First-principles data

B2BeC2 (space group Pmmn, no. 59) by a learned potential, quasi-harmonic to first order, at constant pressure, on a structure that the potential relaxed and DFT didn't → heat capacity at constant pressure at 300 K by a learned potential 55.5 J/(mol K)
Cu3Au-type Cu3Pt by DFT-PBEsol → mean linear thermal expansion coefficient at 300 K 11.29 10⁻⁶/K, mean Grüneisen parameter at 300 K 2.083, heat capacity at constant pressure at 300 K 97.64 J/(mol K), entropy at 298.15 K 135.20 J/(mol K)
Cs6Cu7Cd8Bi31 (space group R3), element: Cs by a learned potential, harmonic, at constant volume, on a structure that the potential relaxed and DFT didn't → harmonic heat capacity at 298 K by a learned potential 1279 J/(mol K)
CoNiO2 (space group R-3m, no. 166) by harmonic phonons (r²SCAN+U, with PBE+U's Born charges) → ratio of the lowest phonon gap's upper edge to its lower (1 if there is no gap) by r2SCAN+U 1, zero-point energy by r2SCAN+U 57.9 meV per atom, vibrational entropy at 298 K by r2SCAN+U 78.0 J/(mol K), harmonic heat capacity at 298 K by r2SCAN+U 81.6 J/(mol K)
Au4Zr (space group I4/m, no. 87), element: Au by PBEsol, harmonic, at constant volume → harmonic heat capacity at 298 K by PBEsol 121.5 J/(mol K)
K4P2Zn (space group R-3m, no. 166) by PET-OMAD-S (machine-learned potential) → entropy at 298.15 K 291.27 J/(mol K)
AsSb3Te3 (space group R3m, no. 160) by PET-MAD, harmonic (on a structure that the potential relaxed and DFT didn't) → ratio of the lowest phonon gap's upper edge to its lower (1 if there is no gap) by a learned potential 1, zero-point energy by a learned potential 16.7 meV per atom, vibrational entropy at 298 K by a learned potential 337.4 J/(mol K), harmonic heat capacity at 298 K by a learned potential 171.5 J/(mol K)
ordered TlI0.5Cl0.5 (space group Fm-3m, no. 225), temperature: 300 by self-consistent phonons (a learned potential corrected by r²SCAN+rVV10, on DFT's structure as the potential relaxed it when warm) → lowest static frequency in the superlattice at 300 K by SCPH in a potential corrected to r2SCAN 11 cm⁻¹, static frequency of the softest mode that doubles the cell at 300 K by SCPH in a potential corrected to r2SCAN 21 cm⁻¹, static frequency of the lowest optical mode at Γ at 300 K by SCPH in a potential corrected to r2SCAN 41 cm⁻¹, anharmonicity σ at 300 K by SCPH as relaxed by a learned potential corrected to r2SCAN+rVV10 0.50, vibrational free energy at 300 K by SCPH in a potential corrected to r2SCAN -111.1 meV per atom, vibrational entropy at 300 K by SCPH in a potential corrected to r2SCAN 119.8 J/(mol K)